At the r2SCAN level, pyrochlore-type scandium pyrosilicate shows a D_calc of 4.28 g/cc, an energy relative to competing phases of 68 meV/atom and a crystal binding energy relative to isolated atoms of 6.76 eV per atom. As measured, it has a density of 4.28 g/cm³ (pyrochlore).
According to r²SCAN+rVV10, Bi2 La4 Sb1 (I-42d) has a theoretical bandgap of 0.00 eV.
According to MS-PBEl, TiCu2 (Cmcm) has a theoretical bandgap of 0.00 eV.
At the PBEsol+DMFT level, Ni1 Pd9 Sb2 (P4/mmm) shows a largest local d moment surviving at long times in the paramagnet of 0.859 μ_B and a largest instantaneous d-electron local moment of 1.056 μ_B.
According to HSE06, O3 Rb3 Rh1 (Cmcm) has a theoretical direct band gap of 2.62 eV and a theoretical band gap with SOC of 2.53 eV.
According to optB88-vdW, Ge1 Ni3 Pd1 Pt1 Si3 (Pm) (remark: doubtful: it includes the strain energy of another functional's geometry) has an excess enthalpy over a mechanical mixture of Amm2 Pd2Ni3GeSi3 and Amm2 Pt2Ni3GeSi3 of -5.174 meV/atom.
According to r2SCAN, Mg3Ir4Sn (Pmmm) has an unscreened plasma frequency of 6.24 eV, a root-mean-square Fermi velocity of 9.20 ×10⁵ m/s, a bulk resistivity × electron mean free path of 12.0 ×10⁻¹⁶ Ω m², a minimum plasma energy ħω_p of 5.98 eV, a largest principal plasma frequency of 6.59 eV and a product of bulk resistivity and mean free path (ρ_0λ) along the optimal axis of 10.3 ×10⁻¹⁶ Ω m².
According to SevenNet-l3i5 (machine-learned potential), In1 Lu4 Pd5 (P4/mmm) has a heat of formation of -0.90 eV per atom.